## ScAuZn2 (space group Fm-3m)
r²SCAN results
ε2 at 0.5 eV excluding the intraband (Drude) term: 19
ε2 at 0.75 eV excluding the intraband (Drude) term: 14
ε2 at 1 eV excluding the intraband (Drude) term: 13
ε2 at 1.25 eV excluding the intraband (Drude) term: 12
ε2 at 1.5 eV excluding the intraband (Drude) term: 18
ε2 at 2 eV excluding the intraband (Drude) term: 20